DFT results

Within r²SCAN+rVV10, RbCmSe<sub>2</sub> in R-3m is found to have a net magnetisation of 0.00 μB per formula unit. CrCm6Si2S14 in P3 was studied in DFT (r2SCAN), where its net magnetisation equals 0.00 μB per formula unit. Within r²SCAN+U, Ce3CmV4O16 in C222 is found to have a net magnetisation of 10 μB per formula unit and a saturation magnetization of 0.33 T.